Simulation summary

Formula; Method; Remark; Result
interface of Ge with ZnxCd1−xS (x = 0.375), coherently strained to (110)-oriented GaAs; HSE06+SOC; -; "valence band offset Ev(Ge) − Ev(Zn0.375Cd0.625S) 2.009 eV; calculated Eg(Ge) 0.711 eV; calculated Eg(Zn0.375Cd0.625S) 2.442 eV"
β-Al0.5Ga1.5O3/β-Al0.25In0.5Ga1.25O3 on β-Ga2O3(010); a dielectric-dependent hybrid+SOC; this method failed a lab check: barrier for holes; valence band offset Ev(β-Al0.5Ga1.5O3) − Ev(β-Al0.25In0.5Ga1.25O3) -0.081 eV
interface of AlxGa1−xN (x = 0.9375) with AlxGa1−xN (x = 0.625), coherently strained to (0001)-oriented AlN; HSE06+SOC; this method failed a lab check: barrier for holes; valence band offset Ev(Al0.9375Ga0.0625N) − Ev(Al0.625Ga0.375N) -0.280 eV
interface of β-(InxGa1−x)2O3 (x = 0.125) with β-Al0.25In0.25Ga1.5O3, coherently strained to (−201)-oriented β-In0.25Ga1.75O3; a dielectric-dependent hybrid+SOC; this method failed a lab check: barrier for holes; valence band offset Ev(β-In0.25Ga1.75O3) − Ev(β-Al0.25In0.25Ga1.5O3) -0.0204 eV
In0.125Ga0.875N/GaN on GaN(0001); HSE06+SOC; this method failed a lab check: barrier for holes; valence band offset Ev(In0.125Ga0.875N) − Ev(GaN) 0.137 eV
interface of SrTiO3 with SrHfxTi1−xO3 (x = 0.5), coherently strained to (001)-oriented SrHf0.5Ti0.5O3; a dielectric-dependent hybrid+SOC; -; "valence band offset Ev(SrTiO3) − Ev(SrHf0.5Ti0.5O3) 0.558 eV; calculated Eg(SrTiO3) 3.355 eV; calculated Eg(SrHf0.5Ti0.5O3) 4.728 eV"
β-Al0.5In0.5GaO3/β-Al1.25Ga0.75O3 on β-Ga2O3(010); a dielectric-dependent hybrid+SOC; this method failed a lab check: barrier for holes; valence band offset Ev(β-Al0.5In0.5GaO3) − Ev(β-Al1.25Ga0.75O3) 0.293 eV
interface of NaNbO3 with BaSnxTi1−xO3 (x = 0.75), coherently strained to (001)-oriented KNbO3; a dielectric-dependent hybrid+SOC; -; "valence band offset Ev(NaNbO3) − Ev(BaSn0.75Ti0.25O3) 0.567 eV; calculated Eg(NaNbO3) 3.13 eV; calculated Eg(BaSn0.75Ti0.25O3) 4.71 eV"
interface of LaScO3 with PbHfxTi1−xO3 (x = 0.25), coherently strained to (001)-oriented LaScO3; a dielectric-dependent hybrid+SOC; -; "valence band offset Ev(LaScO3) − Ev(PbHf0.25Ti0.75O3) -0.963 eV; calculated Eg(LaScO3) 6.168 eV; calculated Eg(PbHf0.25Ti0.75O3) 2.471 eV"
interface of PbZrxTi1−xO3 (x = 0.25) with NaTaO3, coherently strained to (001)-oriented PbZr0.25Ti0.75O3; a dielectric-dependent hybrid+SOC; -; "valence band offset Ev(PbZr0.25Ti0.75O3) − Ev(NaTaO3) 1.093 eV; calculated Eg(PbZr0.25Ti0.75O3) 2.483 eV; calculated Eg(NaTaO3) 4.078 eV"
interface of La0.5Y0.5Sc0.75In0.25O3 with BaSnO3, coherently strained to (001)-oriented La0.5Y0.5Sc0.75In0.25O3; a dielectric-dependent hybrid+SOC; -; "valence band offset Ev(La0.5Y0.5Sc0.75In0.25O3) − Ev(BaSnO3) 0.704 eV; calculated Eg(La0.5Y0.5Sc0.75In0.25O3) 6.516 eV; calculated Eg(BaSnO3) 3.644 eV"
interface of CdTe with InxAl1−xSb (x = 0.9375), coherently strained to (110)-oriented InSb; HSE06+SOC; -; "valence band offset Ev(CdTe) − Ev(In0.9375Al0.0625Sb) -0.700 eV; calculated Eg(CdTe) 1.267 eV; calculated Eg(In0.9375Al0.0625Sb) 0.147 eV"
interface of InxAl1−xP (x = 0.4375) with AlxGa1−xAs (x = 0.6875), coherently strained to (001)-oriented GaAs; HSE06+SOC; -; "valence band offset Ev(In0.4375Al0.5625P) − Ev(Al0.6875Ga0.3125As) -0.442 eV; calculated Eg(In0.4375Al0.5625P) 2.177 eV; calculated Eg(Al0.6875Ga0.3125As) 1.954 eV"
interface of InAs1−xPx (x = 0.625) with CdSe, coherently strained to (110)-oriented GaSb; HSE06+SOC; -; "valence band offset Ev(InAs0.375P0.625) − Ev(CdSe) 0.638 eV; calculated Eg(InAs0.375P0.625) 0.579 eV; calculated Eg(CdSe) 1.39 eV"
interface of Hg0.0625Mg0.9375S0.125Se0.875 with InP, coherently strained to (110)-oriented InP; HSE06+SOC; -; "valence band offset Ev(Hg0.0625Mg0.9375S0.125Se0.875) − Ev(InP) -1.159 eV; calculated Eg(Hg0.0625Mg0.9375S0.125Se0.875) 3.159 eV; calculated Eg(InP) 1.384 eV"
interface of Hg0.125Zn0.5Cd0.375S with AlAs, coherently strained to (110)-oriented GaAs; HSE06+SOC; -; "valence band offset Ev(Hg0.125Zn0.5Cd0.375S) − Ev(AlAs) -0.979 eV; calculated Eg(Hg0.125Zn0.5Cd0.375S) 2.255 eV; calculated Eg(AlAs) 1.969 eV"
interface of MgS with AlAs0.1875P0.625Sb0.1875, coherently strained to (110)-oriented Si0.125Ge0.875; HSE06+SOC; -; "valence band offset Ev(MgS) − Ev(AlAs0.1875P0.625Sb0.1875) -2.450 eV; calculated Eg(MgS) 4.554 eV; calculated Eg(AlAs0.1875P0.625Sb0.1875) 1.670 eV"
interface of KTaO3 with LaScxLu1−xO3 (x = 0.75), coherently strained to (001)-oriented KTaO3; a dielectric-dependent hybrid+SOC; -; "valence band offset Ev(KTaO3) − Ev(LaSc0.75Lu0.25O3) -0.454 eV; calculated Eg(KTaO3) 3.775 eV; calculated Eg(LaSc0.75Lu0.25O3) 6.034 eV"
interface of SrHfO3 with PbTiO3, coherently strained to (001)-oriented KNbO3; a dielectric-dependent hybrid+SOC; -; "valence band offset Ev(SrHfO3) − Ev(PbTiO3) -1.52 eV; calculated Eg(SrHfO3) 6.32 eV; calculated Eg(PbTiO3) 2.36 eV"
interface of In0.3125Al0.6875As0.875P0.125 with ZnxMg1−xSe (x = 0.1875), coherently strained to (110)-oriented MgS0.5Se0.5; HSE06+SOC; -; "valence band offset Ev(In0.3125Al0.6875As0.875P0.125) − Ev(Zn0.1875Mg0.8125Se) 1.379 eV; calculated Eg(In0.3125Al0.6875As0.875P0.125) 1.951 eV; calculated Eg(Zn0.1875Mg0.8125Se) 3.233 eV"
Ge/AlAs0.8125Sb0.1875 on GaAs(110); HSE06+SOC; -; "valence band offset Ev(Ge) − Ev(AlAs0.8125Sb0.1875) 0.829 eV; calculated Eg(Ge) 0.711 eV; calculated Eg(AlAs0.8125Sb0.1875) 1.40 eV"
interface of PbSnO3 with BiScxIn1−xO3 (x = 0.25), coherently strained to (001)-oriented PbSnO3; a dielectric-dependent hybrid+SOC; -; "valence band offset Ev(PbSnO3) − Ev(BiSc0.25In0.75O3) -0.072 eV; calculated Eg(PbSnO3) 3.003 eV; calculated Eg(BiSc0.25In0.75O3) 3.601 eV"
interface of AlAs1−xSbx (x = 0.1875) with Al0.25Ga0.75As0.8125Sb0.1875, coherently strained to (001)-oriented AlAs0.8125Sb0.1875; HSE06+SOC; -; "valence band offset Ev(AlAs0.8125Sb0.1875) − Ev(Al0.25Ga0.75As0.8125Sb0.1875) -0.373 eV; calculated Eg(AlAs0.8125Sb0.1875) 1.649 eV; calculated Eg(Al0.25Ga0.75As0.8125Sb0.1875) 1.267 eV"
Zn0.375Cd0.625S/AlP0.75Sb0.25 on GaAs(110); HSE06+SOC; -; "valence band offset Ev(Zn0.375Cd0.625S) − Ev(AlP0.75Sb0.25) -1.31 eV; calculated Eg(Zn0.375Cd0.625S) 2.44 eV; calculated Eg(AlP0.75Sb0.25) 1.54 eV"